DFT results

Crystal & Functional & Remark & Result \\
\hline
junction between β-Al$_{0.25}$In$_{0.25}$Ga$_{1.5}$O$_3$ and β-Al$_{0.75}$In$_{0.5}$Ga$_{0.75}$O$_3$ on a ($\bar{2}$01) β-Al$_{0.25}$In$_{0.25}$Ga$_{1.5}$O$_3$ substrate & a dielectric-dependent hybrid + spin-orbit coupling & - & barrier height for electrons going from β-Al$_{0.25}$In$_{0.25}$Ga$_{1.5}$O$_3$ to β-Al$_{0.75}$In$_{0.5}$Ga$_{0.75}$O$_3$ 0.154 eV; calculated band gap E$_g$ of β-Al$_{0.25}$In$_{0.25}$Ga$_{1.5}$O$_3$ 4.95 eV; calculated band gap E$_g$ of β-Al$_{0.75}$In$_{0.5}$Ga$_{0.75}$O$_3$ 4.97 eV \\
Hg0.0625Cd0.9375S/ZnS0.625Te0.375 on GaAs(001) & HSE06 + spin-orbit coupling & - & barrier height for electrons going from Hg$_{0.0625}$Cd$_{0.9375}$S to ZnS$_{0.625}$Te$_{0.375}$ 1.068 eV; barrier height for holes going from Hg$_{0.0625}$Cd$_{0.9375}$S to ZnS$_{0.625}$Te$_{0.375}$ -0.953 eV; calculated band gap E$_g$ of Hg$_{0.0625}$Cd$_{0.9375}$S 1.915 eV; calculated band gap E$_g$ of ZnS$_{0.625}$Te$_{0.375}$ 2.030 eV \\
junction between lead titanate and sodium antimonate on a (001) LaAl$_{0.75}$Ga$_{0.25}$O$_3$ substrate & a dielectric-dependent hybrid + spin-orbit coupling & this method failed a lab check: barrier for electrons & barrier height for electrons going from PbTiO$_3$ to NaSbO$_3$ -0.676 eV \\
junction between SiGe (50% Ge) and SiGe (75% Ge) on a (001) Si$_{0.5}$Ge$_{0.5}$ substrate & HSE06 + spin-orbit coupling & - & barrier height for electrons going from Si$_{0.5}$Ge$_{0.5}$ to Si$_{0.25}$Ge$_{0.75}$ 0.147 eV; barrier height for holes going from Si$_{0.5}$Ge$_{0.5}$ to Si$_{0.25}$Ge$_{0.75}$ -0.267 eV; calculated band gap E$_g$ of Si$_{0.5}$Ge$_{0.5}$ 0.968 eV; calculated band gap E$_g$ of Si$_{0.25}$Ge$_{0.75}$ 0.848 eV \\
junction between β-(Al0.75Ga0.25)2O3 and β-(Al0.625Ga0.375)2O3 on a (010) β-(Al0.75Ga0.25)2O3 substrate & a dielectric-dependent hybrid + spin-orbit coupling & - & barrier height for electrons going from β-(Al0.75Ga0.25)2O3 to β-(Al0.625Ga0.375)2O3 -0.184 eV; calculated band gap E$_g$ of β-(Al0.75Ga0.25)2O3 7.064 eV; calculated band gap E$_g$ of β-(Al0.625Ga0.375)2O3 6.810 eV \\
junction between AlAsSb (68.75% Sb) and Al$_{0.0625}$Ga$_{0.9375}$As$_{0.3125}$Sb$_{0.6875}$ on a (001) GaSb substrate & HSE06 + spin-orbit coupling & - & barrier height for electrons going from AlAs$_{0.3125}$Sb$_{0.6875}$ to Al$_{0.0625}$Ga$_{0.9375}$As$_{0.3125}$Sb$_{0.6875}$ -0.509 eV; barrier height for holes going from AlAs$_{0.3125}$Sb$_{0.6875}$ to Al$_{0.0625}$Ga$_{0.9375}$As$_{0.3125}$Sb$_{0.6875}$ -0.454 eV; calculated band gap E$_g$ of AlAs$_{0.3125}$Sb$_{0.6875}$ 1.368 eV; calculated band gap E$_g$ of Al$_{0.0625}$Ga$_{0.9375}$As$_{0.3125}$Sb$_{0.6875}$ 0.405 eV \\
junction between In$_{0.25}$Al$_{0.125}$Ga$_{0.625}$As and AlGaAs (31.25% Al) on a (001) GaAs substrate & HSE06 + spin-orbit coupling & - & barrier height for electrons going from In$_{0.25}$Al$_{0.125}$Ga$_{0.625}$As to Al$_{0.3125}$Ga$_{0.6875}$As 0.349 eV; barrier height for holes going from In$_{0.25}$Al$_{0.125}$Ga$_{0.625}$As to Al$_{0.3125}$Ga$_{0.6875}$As 0.213 eV; calculated band gap E$_g$ of In$_{0.25}$Al$_{0.125}$Ga$_{0.625}$As 1.155 eV; calculated band gap E$_g$ of Al$_{0.3125}$Ga$_{0.6875}$As 1.718 eV \\
In0.5Ga0.5Sb/In0.375Al0.625Sb on In0.375Al0.625Sb(001) & HSE06 + spin-orbit coupling & - & barrier height for electrons going from In$_{0.5}$Ga$_{0.5}$Sb to In$_{0.375}$Al$_{0.625}$Sb 0.687 eV; barrier height for holes going from In$_{0.5}$Ga$_{0.5}$Sb to In$_{0.375}$Al$_{0.625}$Sb 0.288 eV; calculated band gap E$_g$ of In$_{0.375}$Al$_{0.625}$Sb 1.23 eV \\
Si0.09375Ge0.90625/Ge on Si(001) & HSE06 + spin-orbit coupling & - & barrier height for electrons going from Si$_{0.09375}$Ge$_{0.90625}$ to Ge 0.0521 eV; barrier height for holes going from Si$_{0.09375}$Ge$_{0.90625}$ to Ge -0.110 eV; calculated band gap E$_g$ of Si$_{0.09375}$Ge$_{0.90625}$ 0.513 eV; calculated band gap E$_g$ of Ge 0.455 eV \\
junction between AlAsSb (25% Sb) and InAlAs (31.25% In) on a (001) InP substrate & HSE06 + spin-orbit coupling & - & barrier height for electrons going from AlAs$_{0.75}$Sb$_{0.25}$ to In$_{0.3125}$Al$_{0.6875}$As 0.068 eV; barrier height for holes going from AlAs$_{0.75}$Sb$_{0.25}$ to In$_{0.3125}$Al$_{0.6875}$As 0.141 eV; calculated band gap E$_g$ of AlAs$_{0.75}$Sb$_{0.25}$ 1.500 eV; calculated band gap E$_g$ of In$_{0.3125}$Al$_{0.6875}$As 1.709 eV \\
junction between Al$_{0.9375}$Ga$_{0.0625}$P$_{0.0625}$Sb$_{0.9375}$ and MgS$_{0.4375}$Se$_{0.0625}$Te$_{0.5}$ on a (110) AlSb substrate & HSE06 + spin-orbit coupling & this method failed a lab check: barrier for electrons & barrier height for electrons going from Al$_{0.9375}$Ga$_{0.0625}$P$_{0.0625}$Sb$_{0.9375}$ to MgS$_{0.4375}$Se$_{0.0625}$Te$_{0.5}$ -0.249 eV \\
junction between In$_{0.125}$Al$_{0.6875}$Ga$_{0.1875}$N and InGaN (25% In) on a (0001) In$_{0.1875}$Ga$_{0.8125}$N substrate & HSE06 + spin-orbit coupling & - & barrier height for electrons going from In$_{0.125}$Al$_{0.6875}$Ga$_{0.1875}$N to In$_{0.25}$Ga$_{0.75}$N -0.963 eV; calculated band gap E$_g$ of In$_{0.25}$Ga$_{0.75}$N 2.28 eV \\
junction between InGaN (25% In) and In$_{0.0625}$Al$_{0.3125}$Ga$_{0.625}$N on a (10$\bar{1}$0) GaN substrate & HSE06 + spin-orbit coupling & - & barrier height for electrons going from In$_{0.25}$Ga$_{0.75}$N to In$_{0.0625}$Al$_{0.3125}$Ga$_{0.625}$N 0.748 eV; calculated band gap E$_g$ of In$_{0.25}$Ga$_{0.75}$N 2.43 eV; calculated band gap E$_g$ of In$_{0.0625}$Al$_{0.3125}$Ga$_{0.625}$N 3.43 eV \\
Al0.625Ga0.375P/Al0.3125Ga0.6875P on Al0.3125Ga0.6875P(001) & HSE06 + spin-orbit coupling & - & barrier height for electrons going from Al$_{0.625}$Ga$_{0.375}$P to Al$_{0.3125}$Ga$_{0.6875}$P 0.193 eV; barrier height for holes going from Al$_{0.625}$Ga$_{0.375}$P to Al$_{0.3125}$Ga$_{0.6875}$P -0.183 eV; calculated band gap E$_g$ of Al$_{0.625}$Ga$_{0.375}$P 2.222 eV; calculated band gap E$_g$ of Al$_{0.3125}$Ga$_{0.6875}$P 2.232 eV \\
junction between InAlN (12.5% In) and AlGaN (87.5% Al) on a (0001) GaN substrate & HSE06 + spin-orbit coupling & - & barrier height for electrons going from In$_{0.125}$Al$_{0.875}$N to Al$_{0.875}$Ga$_{0.125}$N 0.495 eV; calculated band gap E$_g$ of In$_{0.125}$Al$_{0.875}$N 4.338 eV; calculated band gap E$_g$ of Al$_{0.875}$Ga$_{0.125}$N 4.799 eV \\
junction between indium phosphide and Al$_{0.5}$Ga$_{0.5}$P$_{0.25}$Sb$_{0.75}$ on a (001) InP substrate & HSE06 + spin-orbit coupling & - & barrier height for electrons going from InP to Al$_{0.5}$Ga$_{0.5}$P$_{0.25}$Sb$_{0.75}$ 0.659 eV; barrier height for holes going from InP to Al$_{0.5}$Ga$_{0.5}$P$_{0.25}$Sb$_{0.75}$ -0.791 eV; calculated band gap E$_g$ of InP 1.384 eV; calculated band gap E$_g$ of Al$_{0.5}$Ga$_{0.5}$P$_{0.25}$Sb$_{0.75}$ 1.252 eV \\